First-principles data

- ruarsite (RuAsS) (P21/c), at 600 K: DFT-r2SCAN wavenumber below which vibrational modes carry 50% of the heat current 95 1/cm, wavenumber below which vibrational modes carry 90% of the heat current 169 1/cm